Simulation summary

When LiCs2PO4 (F-43m, cubic) is calculated with r²SCAN, the unit cell volume is 528.3 Å³, the number of formula units Z is 4 and the volume per atom is 16.51 Å³.
We ran MACE-MPA-0 (machine-learned potential) on InAl2P3 (Imm2) and found that its unit cell volume (Z = 2) is 270.6 Å³ and its volume per atom is 22.55 Å³.
We ran r²SCAN+rVV10 on Ag16Cd7Ge8MoTe8Se24 (Cm, monoclinic) and found that its unit cell volume is 3462 Å³, its number of formula units Z is 2 and its volume per atom is 27.05 Å³.
When thallium lanthanum neptunium oxide (Tl4LaNp3O12) (Im-3m, cubic) is calculated with r²SCAN, the unit cell volume (Z = 2) is 662.0 Å³.
We ran r²SCAN on sodium yttrium indium oxide (Na2YInO4) (C2/m, monoclinic) and found that its unit cell volume (Z = 2) is 209.3 Å³.
We ran DFT-LDA on Ca2TlSbTe4 (Cmmm, orthorhombic) and found that its unit cell volume (Z = 2) is 492.0 Å³ and its volume per atom is 30.75 Å³.
When LaBiSnS5 (Pnma) is calculated with r²SCAN+rVV10, the unit cell volume is 815.7 Å³ and the number of formula units Z is 4.
When the Ba-Ca-Rh compound Ba2Ca6Rh (Fm-3m, cubic) is calculated with r²SCAN+rVV10, the unit cell volume is 1521 Å³, the number of atoms in the cell is 36 and the volume per atom is 42.26 Å³.
When BeCd3SSe3 (P3m1, trigonal) is calculated with r²SCAN, the unit cell volume is 201.3 Å³ and the number of atoms in the cell is 8.
When Mo2S3Se (Pm, monoclinic) is calculated with rVV10, the unit cell volume is 115.0 Å³ and the number of formula units Z is 1.
When cesium gold chromium chloride (Cs2AuCrCl6) (Fm-3m, cubic) is calculated with r²SCAN+U+rVV10, the unit cell volume is 1044 Å³, the number of formula units Z is 4 and the volume per atom is 26.09 Å³.
We ran r²SCAN on zirconium niobium tantalum silicide (ZrNb2TaSi8) (C222, orthorhombic) and found that its unit cell volume is 360.4 Å³ and its number of atoms in the cell is 24.